DFT results

At the r2SCAN shifted to the HSE06 gap level, Na3Eu(CO3)3 (Ama2) shows a refractive index at long wavelengths of 1.63, an electronic permittivity of 2.66, a refractive index at 589 nm of 1.69, a birefringence at long wavelengths of 0.089, a birefringence at 589 nm of 0.127 and a Abbe number of 8.1.
According to r2SCAN shifted to the HSE06 gap+SOC, Pb$_2$SiS$_4$ (P2$_1$/c) has a refractive index at long wavelengths of 2.69, an electronic permittivity of 7.26, a refractive index at 589 nm of 2.99, a birefringence at long wavelengths of 0.126, a birefringence at 589 nm of 0.196 and an onset of direct absorption at 1 per μm of 2.61 eV.
According to r2SCAN shifted to the HSE06 gap, KNaEuNbO$_5$ (P4/nmm) has a refractive index at long wavelengths of 1.82, an electronic permittivity of 3.33, a refractive index at 589 nm of 1.86, a birefringence at long wavelengths of 0.027, a birefringence at 589 nm of 0.034 and a Abbe number of 34.
According to r2SCAN shifted to the HSE06 gap, Cs$_3$PbPu$_2$O$_9$ (Cm) has a refractive index at long wavelengths of 2.20, an electronic permittivity of 4.85, a refractive index at 589 nm of 2.40, a birefringence at long wavelengths of 0.068, a birefringence at 589 nm of 0.120 and an onset of direct absorption at 1 per μm of 2.24 eV.
At the r2SCAN+rVV10 shifted to the HSE06 gap level, Sr$_3$AsCl$_3$ (Pm-3m) shows a refractive index at long wavelengths of 2.00, an electronic permittivity of 4.01, a refractive index at 589 nm of 2.19, an onset of direct absorption at 1 per μm of 2.42 eV, a calculated onset above band gap of 0.00 eV and an onset of direct absorption at 10 per μm of 2.85 eV.
At the r2SCAN shifted to the HSE06 gap level, Cs$_2$SrCd$_2$O$_4$ (C2/m) shows a refractive index at long wavelengths of 1.90, an electronic permittivity of 3.62, a refractive index at 589 nm of 1.97, a birefringence at long wavelengths of 0.160, a birefringence at 589 nm of 0.186 and a Abbe number of 16.
At the r2SCAN shifted to the HSE06 gap level, KYb(NH$_2$)$_4$ (C2/c) shows a refractive index at long wavelengths of 1.59, an electronic permittivity of 2.53, a refractive index at 589 nm of 1.61, a birefringence at long wavelengths of 0.049, a birefringence at 589 nm of 0.059 and a Abbe number of 40.
According to r2SCAN+rVV10 shifted to the HSE06 gap, Zn4MnTe5 (Cm) has a refractive index at long wavelengths of 2.69, an electronic permittivity of 7.26, a refractive index at 589 nm of 2.96, a birefringence at long wavelengths of 0.010, a birefringence at 589 nm of 0.017 and an onset of direct absorption at 1 per μm of 2.53 eV.
At the r2SCAN shifted to the HSE06 gap level, CaSnS$_3$ (Pnma) shows a refractive index at long wavelengths of 2.68, an electronic permittivity of 7.17, a refractive index at 589 nm of 3.03, a birefringence at long wavelengths of 0.128, a birefringence at 589 nm of 0.368 and an onset of direct absorption at 1 per μm of 2.10 eV.
According to r2SCAN+rVV10 shifted to the HSE06 gap, C$_{18}$H$_{12}$N$_2$S$_2$ (C2) has a refractive index at long wavelengths of 1.90, an electronic permittivity of 3.59, a refractive index at 589 nm of 1.97, a birefringence at long wavelengths of 0.162, a birefringence at 589 nm of 0.166 and a Abbe number of 16.
At the r2SCAN+rVV10 shifted to the HSE06 gap level, Hg$_3$PaSe$_2$F$_6$ (C2/m) shows a refractive index at long wavelengths of 2.53, an electronic permittivity of 6.38, a refractive index at 589 nm of 2.49, a birefringence at long wavelengths of 0.378, a birefringence at 589 nm of 0.610 and an onset of direct absorption at 1 per μm of 0.99 eV.
According to r2SCAN shifted to the HSE06 gap, PbZn$_2$F$_6$ (P-31m) has a refractive index at long wavelengths of 1.61, an electronic permittivity of 2.60, a refractive index at 589 nm of 1.63, a birefringence at long wavelengths of 0.005, a birefringence at 589 nm of 0.006 and a Abbe number of 45.
At the r2SCAN+rVV10 shifted to the HSE06 gap level, C13H9CdN5S5 (P-1) shows a refractive index at long wavelengths of 1.89, an electronic permittivity of 3.58, a refractive index at 589 nm of 1.96, a birefringence at long wavelengths of 0.231, a birefringence at 589 nm of 0.259 and a Abbe number of 17.
According to r2SCAN+rVV10 shifted to the HSE06 gap, HgC$_{10}$N$_2$H$_8$Br$_2$ (Cmmm) has a refractive index at long wavelengths of 1.92, an electronic permittivity of 3.69, a refractive index at 589 nm of 2.00, a birefringence at long wavelengths of 0.332, a birefringence at 589 nm of 0.383 and a Abbe number of 15.
At the r2SCAN shifted to the HSE06 gap level, Zr(Se2O5)(SeO4) (Cc) shows a refractive index at long wavelengths of 1.84, an electronic permittivity of 3.37, a refractive index at 589 nm of 1.87, a birefringence at long wavelengths of 0.043, a birefringence at 589 nm of 0.048 and a Abbe number of 32.
According to r2SCAN shifted to the HSE06 gap, Ra2TcF8 (C2/m) has a refractive index at long wavelengths of 1.53, an electronic permittivity of 2.33, a refractive index at 589 nm of 1.54, a birefringence at long wavelengths of 0.032, a birefringence at 589 nm of 0.034 and a Abbe number of 67.